{"formula": "Cd-Zr compound Cd3Zr", "sg": "P4/mmm, #123", "xc": "SCAN+rVV10", "cell volume V (4 atoms) [Å³]": 81.86}
{"formula": "CaRh3Ge2 (calcium rhodium germanide)", "sg": "Imma, #74", "xc": "r2SCAN", "cell volume V (24 atoms) [Å³]": 406.1}